Calculated properties

When SnAu₆Ge₂ (space group C2/m) is calculated with r²SCAN, the volume of the conventional unit cell is 357.5 Å³ and the number of atoms in the cell is 18.

When SnGe₃O₈ (space group C2) is calculated with r²SCAN, the unit cell volume is 367.4 Å³ and the number of formula units Z is 2.